DFT results

Compound, Space group, Theory, Result
Ag3Zn4F12, Im-3, r2SCAN, plasma frequency 0.39 eV; rms electron group velocity at E_F 0.25 ×10⁵ m/s; product of resistivity and mean free path 91.6 ×10⁻¹⁶ Ω m²; degree of spin polarization of the current -100 %
Zr6ZnS2, "Pnnm, #58", r2SCAN, plasma frequency 2.25 eV; rms electron group velocity at E_F 2.43 ×10⁵ m/s; product of resistivity and mean free path 25.3 ×10⁻¹⁶ Ω m²; lowest free-carrier plasma energy 1.38 eV; maximum plasma energy ħω_p 3.36 eV; resistivity–mean free path product along the best axis 12.2 ×10⁻¹⁶ Ω m²